triclinic S4TiZr (space group P-1) was studied in PET-OMAD-S (machine-learned potential), where its ω_max(Γ) of the simulation cell equals 397.2 1/cm and its formation energy referenced to the P21/c phases of TiS2 and ZrS2 equals 13.19 meV/atom.
orthorhombic B3N2P (space group Cmcm) was studied in GFN1-xTB (tight binding), where its ω_max(Γ) of the simulation cell equals 1114 1/cm.
Within PET-MAD-S 1.6 (machine-learned potential), monoclinic As4Ga2Sr3 (space group C2/c) is found to have an ω_max(Γ) of the simulation cell of 240.5 1/cm.
Within r2SCAN+D3(BJ), monoclinic AsClSe (space group P21/m) is found to have an ω_max(Γ) of the simulation cell of 275.1 1/cm.